Negative charge carriers (e⁻) in InS (space group R-3m, No. 166) was studied in r2SCAN + SOC, where its thermoelectric power at 600 K and a carrier density of 1e+18 cm⁻³ equals -368 uV/K, its thermoelectric power at 600 K and a carrier density of 1e+19 cm⁻³ equals -183 uV/K and its thermoelectric power at 600 K and a carrier density of 1e+20 cm⁻³ equals -61 uV/K.
hilgardite-type Ca2B5O9Br was studied in r²SCAN, where its modulus of elasticity in shear equals 48.5 GPa, its Young's modulus E equals 120 GPa, its Poisson's ratio σ equals 0.23, its mass density equals 2.95 g/cc, its B equals 70.6 GPa and its A_U equals 0.90.
Within r²SCAN, Sc2ZrMoO8 (space group Cmmm, No. 65) is found to have a m_e* of 1.70 m₀.
Mn2W3O8 (space group P63mc) was studied in r2SCAN+U, where its total magnetic moment per atom equals 0.00 μ_B/atom.
Within r²SCAN, Ag8Zn4MnSc3F28 (space group Pm) (anion: F) is found to have a hydrolysis energy (forming HF) of 0.18 eV per H₂O.
KLuCr2O8 (space group P-3m1, No. 164) was studied in r2SCAN shifted to the HSE06 gap, where its direct absorption onset at α = 1 μm⁻¹ equals 4.05 eV, its calculated absorption edge offset above E_g equals 0.07 eV, its direct absorption onset at α = 10 μm⁻¹ equals 4.13 eV, its linear absorption coefficient (direct transitions, 589 nm) equals 0.00 per μm and its theoretical maximum power conversion efficiency of a 0.5 μm thick solar cell from direct absorption equals 0.0 %.
Within r2SCAN+rVV10 with HSE06 band edges, I4/mmm NbGa3(112) on P63mc AlN(11-20) (remark: this method failed a lab check: a barrier's change between two metals on one substrate) is found to have a barrier height Φ_Bn of 2.72 eV and a barrier height Φ_Bp of 2.92 eV.
MnF5 (space group P21, No. 4) was studied in HSE, where its largest magnitude of the magnetisation integrated over one Mn-centred atomic sphere equals 1.83 μB and its largest magnitude of the magnetisation integrated over one F-centred atomic sphere equals 0.11 μB.
119Sn Mössbauer spectroscopy of Sc12In3Sn (space group P4/mmm, No. 123) was studied in r²SCAN, where its Sn isomer shift δ (vs. CaSnO3 or SnO2) equals 1.58 mm/s, its tin quadrupole splitting Δ equals 0.00 mm/s, its principal EFG component V_zz at the Sn site equals 0.051 ×10²¹ V/m² and its EFG asymmetry parameter η at the Sn site equals 0.00.
P-3m1 SrMg2Bi2 (0001) deposited on Cmc21 Cs2S3 (110) was studied in r2SCAN+rVV10, where its work of separation W_sep equals 0.374 J/m², its shortest film–substrate distance equals 2.50 Å and its interfacial dipole energy equals 1.10 eV.
Electrons in Li3Sc(BO3)2 (space group P21/c) was studied in r2SCAN + SOC, where its thermoelectric power at 900 K and a carrier density of 1e+18 cm⁻³ equals -798 uV/K, its thermoelectric power at 900 K and a carrier density of 1e+19 cm⁻³ equals -600 uV/K, its thermoelectric power at 900 K and a carrier density of 1e+20 cm⁻³ equals -402 uV/K and its thermoelectric power at 900 K and a carrier density of 1e+21 cm⁻³ equals -207 uV/K.
Sr2AuP (space group Fm-3m, No. 225) was studied in PET-MAD-S 1.6 (machine-learned potential), where its min. optical phonon freq. at Γ (imag. as negative) equals 75.18 cm^-1.
Within HSE06 + SOC, negative charge carriers (e⁻) in Ba2Cu2S3 (space group C2/m, No. 12) is found to have a thermoelectric power at 600 K and a carrier density of 1e+18 cm⁻³ of -543 uV/K, a thermoelectric power at 600 K and a carrier density of 1e+19 cm⁻³ of -347 uV/K, a thermoelectric power at 600 K and a carrier density of 1e+20 cm⁻³ of -165 uV/K and a thermoelectric power at 600 K and a carrier density of 1e+21 cm⁻³ of -50 uV/K.
C14H20N2NaO2P (space group Cc, No. 9) was studied in HSE, where its calculated direct gap E_g^dir equals 3.85 eV and its calculated E_g (with SOC) equals 3.85 eV.
Within r²SCAN, LaPt2Si2 (space group P4/nmm, No. 129) (remark: has imaginary modes) is found to have a most negative vibrational frequency of the lattice of -35 cm^-1 and an ω_max of 351 cm^-1.
Within HSE12, RuCu7 (space group P4/mmm, No. 123) is found to have a DOS near E_F (about ±0.2 eV) of 0.232 states/eV per atom.